Formula	Symmetry	Method	Formation energy [eV/atom]
sulphotsumoite (Bi3Te2S)	-	r2SCAN+rVV10	-0.3
Cd3O2(SO4)	P-1	r2SCAN	-1.4